Calculated properties

At the r²SCAN level, AgZn2BO4 (space group I-42m) shows a unit cell volume of 166.1 Å³ and a number of formula units Z of 2.

At the r2SCAN+rVV10 level, GaAlTe3 (space group C2/m) shows a unit cell volume (20 atoms) of 691.2 Å³.

At the LDA level, TiTaNbC3 (space group P4mm) shows a unit cell volume (12 atoms) of 126.0 Å³.

According to PBE0, Si2(CN2)N2 (space group Aea2) has a unit cell volume (Z = 4) of 370.2 Å³.